First-principles data

FeGa2Te4 (P-42m, #111) by PET-OMat-S (machine-learned potential) (remark: not the ground state) → unit cell volume 217.9 Å³, number of formula units Z 1
WInO4 (P-3m1, #164) by DFT-HSE06 → unit cell volume 227.8 Å³, number of atoms in the cell 12
La2Be2O5 (C2/c, #15) by DFT-r2SCAN → unit cell volume (Z = 4) 411.5 Å³, volume per atom 11.43 Å³
Ir2Pt2Ni3Al7 (P4/mmm, #123) by r2SCAN+rVV10 → unit cell volume (Z = 1) 181.1 Å³, volume per atom 12.93 Å³
half-Heusler TiCoSb (F-43m) by DFT-PBEsol → unit cell volume (Z = 4) 196.9 Å³
MnAuO3 (P2_1/m, #11) by PET-OMat-S (machine-learned potential) (remark: not the ground state) → unit cell volume 137.2 Å³, number of atoms in the cell 10
NbCuGe (P4/nmm) by DFT-r2SCAN → unit cell volume (6 atoms) 88.32 Å³
MgCuPdAu (Pmmm, #47) by PET-OMAD-S (machine-learned potential) → unit cell volume 58.68 Å³, number of atoms in the cell 4
WGaCl6 (F-43m, #216) by DFT-r2SCAN → unit cell volume (32 atoms) 898.4 Å³, volume per atom 28.07 Å³
Cs2BaW2O8 (R-3m, #166) by DFT-r2SCAN → unit cell volume (hexagonal axes, 39 atoms) 778.4 Å³
PbNb2O6 (R3) by PET-OMAD-S (machine-learned potential) → unit cell volume (hexagonal axes) 1100 Å³, number of atoms in the cell 81
Pd2Ga2Al (P-3m1, #164) by DFT-r2SCAN → unit cell volume (Z = 1) 80.10 Å³